First-principles data

Ca2Mg2As2O (I4/mmm, tetragonal); r2SCAN meta-GGA; magnetic moment: 0.00 μB/atom